When orthorhombic CsTbCdSe₃ [Cmcm] (evaluated at temperature T = 600 K) is calculated with r2SCAN+rVV10, the lattice thermal conductivity (a) is 0.92 W/(m K), the lattice thermal conductivity (b) is 0.31 W/(m K) and the lattice thermal conductivity (c) is 0.70 W/(m K).